Computed values

r2SCAN run on Ti2FePdSb2 [I-42d] finished: net moment = 0.00 μB per atom
r2SCAN run on Rb2Li2GeO4 [P-1] finished: static permittivity = 8.5
HSE06 + SOC run on Rb₃OBr [#221] finished: undoped conductivity over relaxation time (900 K) = 0.00064 ×10¹⁸ per Ω m s
r2SCAN with HSE06 band edges run on LiMg₄Os₂H₁₃ [#194], Li vacancy, in equilibrium with the phases into which the crystal would decompose (remark: further charges may be stable) finished: formation energy with Fermi level at valence band top (charge +1) = -0.07 eV, formation energy with Fermi level at valence band top (charge -1) = 3.85 eV
r2SCAN run on LaNi8Si3 [C2/c] finished: states at the Fermi level per eV per atom of its element (La 5d) = 0.45, states at the Fermi level per eV per atom of its element (La 4f) = 0.061, states at the Fermi level per eV per atom of its element (Ni 3d) = 0.67, states at the Fermi level per eV per atom of its element (Si 3p) = 0.37
HSE06 run on Rh₂Cm₂O₇ [#227] finished: calculated gap of one spin = 3.16 eV
r2SCAN run on Sc₄PdAgGa₂ [#166] finished: nearest neighbours (Sc–Pd) = 2.83 Å, nearest neighbours (Sc–Ga) = 2.87 Å, nearest neighbours (Sc–Ag) = 2.93 Å
r2SCAN+rVV10 run on C4H4CuO6 [P21212] finished: site moments (Cu) = 0.70 μB